Calculated properties

* Co(110) (Fm-3m) on La2SiO5(100) (P2_1/c): r²SCAN+rVV10 (remark: this method failed a lab check: work of separation) W_sep 1.42 J/m2
* CH2N4 (No. 1): HSE12 theoretical energy gap 6.89 eV
* ZrBi/SiGe(110) Schottky junction: r²SCAN with HSE06 band edges (remark: this method failed its lab check) Schottky barrier Φn 0.37 eV, Schottky barrier Φp 0.67 eV
* Ag1 Au1 F5 (No. 15): r²SCAN+rVV10 shear modulus 12.2 GPa, elastic modulus (E) 32.9 GPa, Poisson's coefficient ν 0.35, ρ 7.15 g cm⁻³, bulk modulus 24.4 GPa, universal anisotropy index (5G_V/GR + KV/KR − 6) 9.2
* ZrNbO3N (P21): HSE theoretical minimum direct energy gap 3.93 eV, theoretical SOC-corrected band gap 3.76 eV, ρ 6.08 g cm⁻³, formation energy ΔEcp relative to the most competing phases 58 meV/atom
* F1 Li1 P1 (No. 164): r²SCAN+rVV10 mh (∥ ab) 2.0 m_e, m*h,∥c 25 m_e
* F1 O1 Pu1 (No. 129): r²SCAN Pu–O nearest-neighbor distance 2.34 Å, Pu–F nearest-neighbor distance 2.57 Å
* BaLa2Sb2 (P4/mbm), 121Sb Mössbauer spectrum: r²SCAN+rVV10 chemical isomer shift of antimony with respect to InSb 1.17 mm/s, quadrupolar coupling constant at the Sb nucleus 1.95 mm/s, electric field gradient (EFG) Vzz at antimony nuclei -4.45 ×10²¹ V/m²